First-principles data

r2SCAN+rVV10 gives Sn$_{3}$Ag$_{4}$Te$_{8}$ (R-3m, No. 166) a mean Bader charge on silver atoms of 0.18 e, a mean Bader charge on tin atoms of 0.88 e and a mean Bader charge on tellurium atoms of -0.42 e. r2SCAN predicts that Al$_{4}$Fe$_{2}$Sc (I4/mmm, No. 139) has a Sc 3d partial density of states at the Fermi level per eV per Sc atom of 1.16, a Fe 3d partial density of states at the Fermi level per eV per Fe atom of 0.81 and an Al 3p partial density of states at the Fermi level per eV per Al atom of 0.17. r2SCAN gives RaZnH4 (Pnma) an atomic volume of 15.1 Å³/atom. HSE06+SOC gives Sr2Zn2As3 (C2/m) an intrinsic carrier density at 600 K of 9.3e+16 cm^-3 and an intrinsic carrier density at 900 K of 1.5e+18 cm^-3. r2SCAN gives In4Sn2Bi (R-3m) an interband contribution to ε$_{2}$ at 3 eV of 7.5 and an interband contribution to ε$_{2}$ at 5 eV of 1.5. HSE06 gives Nb$_{3}$VCN$_{3}$ (P3m1, No. 156) a calculated band gap of 0.00 eV. WC gives Al$_{2}$Mg$_{6}$N (Fm-3m, No. 225) a formation energy per atom of -0.23 eV/atom. r2SCAN predicts that Ni$_{3}$Co$_{3}$Ta$_{2}$ (Pmmm, No. 47) has a density of states at the Fermi energy of 0.53 per eV per atom.